Task: estimate the r2SCAN+U result for KCe2Cl4F3 [Cmmm].
Answer: magnetisation 0.089 T

Task: estimate the r2SCAN result for Ir-193 Mossbauer data on intermetallic Y2Ir4GaSn3 [P-4m2].
Answer: mean isomer shift against Ir metal -0.16 mm/s

Q: What does r2SCAN+rVV10 give for NaSbBr4 [C2/c]?
A: The quadrupole coupling size (Sb) is 156 MHz and the highest NQR line (Sb) is 41.8 MHz.

Q: What does r2SCAN+rVV10 give for K2GeSe3 [P-1]?
A: The volume is 30.7 Å³/atom.

Q: What does r2SCAN give for CuGa3P2Se2 [P-4m2]?
A: The distance to the next valence band is 0.00 eV.

Task: estimate the r2SCAN result for cesium neodymium terbium telluride (Cs2NdTbTe4) [P2/m].
Answer: bulk modulus 28 GPa

Task: estimate the r2SCAN result for Ba2BiTaO6 [R-3].
Answer: distance to the next valence band 1.47 eV

Task: estimate the r2SCAN result for ScNiAs2 [I4/mmm].
Answer: electrons per atom (filled shells, As 4p) 3.7 and band centre from the Fermi level (filled shells, As 4p) -3.94 eV